With rev-vdW-DF2, we obtain for cerium hexaboride (space group Pm-3m) an isotropic modulus of rigidity of 124 GPa, an orientation-averaged Young's modulus of 300 GPa, a ν_iso of 0.214, a C11 of 489 GPa, a C12 of 17.8 GPa and a C13 of 17.8 GPa. As measured, it has a C11 of 473 GPa (CsCl-type) and a C12 of 16 GPa (single crystal, 200 K, ultrasonic). With DFT (r2SCAN), we obtain for IrPtGe2 (space group P2_1/m) a cell volume per atom of 16.0 Å³ per atom. With DFT (r2SCAN), we obtain for the Zr2CuSi2(10-1) surface (space group C2/m) a surface formation energy of 2.00 J/m^2. Calculations on V2CuSi (space group P4/mmm) with AM05 (remark: doubtful) yield an average electron speed at the Fermi level of 3.707 10⁵ m/s.